DFT results

Compound & Space group & System & Functional & Remark & Result \\
\hline
CaZrV2O8 & #119 & substitutional N impurity at the O site (N_{O}), Wyckoff position 8i (0.2, 0, 0.66) & r2SCAN with HSE06 band edges & further charges may be stable & PL FWHM (300 K, electron capture, initial charge 0) 0.67 eV \\
Cd8Te7Se & #216 & Se-on-Cd antisite (Se_{Cd}), 16e site (0.13, 0.13, 0.13) & r2SCAN+rVV10 with HSE06 band edges & further charges may be stable & PL FWHM (300 K, electron capture, initial charge +1) 0.37 eV \\
Sr2Sc2(B2O5)(BO3)2 & P-1 & Be on B's site, site 2i at 0.15 0.84 0.9 & r2SCAN with HSE06 band edges & further charges may be stable & PL FWHM (300 K, electron capture, initial charge 0) 0.80 eV \\
Pb2ZrTiO6 & #160 & substitutional Sn impurity at the Ti site (Sn_{Ti}) & DD-RSH-CAM & - & PL FWHM (300 K, electron capture, initial charge +1) 0.57 eV \\